Crystal; Space group; Theory; Remark; Result
Eu2BO3Br; P21/c; PBE+U; another spin order may be lower; magnetic moment 14.0 μB/formula unit
Li2BeS2; Ibam; r²SCAN+rVV10; -; total spin moment 0.00 μB/formula unit
Li10Rh2H7; Pmm2; r²SCAN; the magnetic order is undecided; total magnetic moment 0.00 μB per formula unit
AlReO5; P-43m; PBEsol; -; total spin moment 0.00 μB per formula unit